First-principles data

Calculations on SiC (Cmmm) (at 6 GPa) with r2SCAN+D3(BJ) yield a maximum first-shell C–neighbour separation r_max of 1.365 Å and a dilatation ΔV/V of -5.013 %.
With HSE06+D3, we obtain for C18H12 (C2/c) (at 1 GPa) a maximum first-shell C–neighbour separation r_max of 1.441 Å and a dilatation ΔV/V of -6.699 %.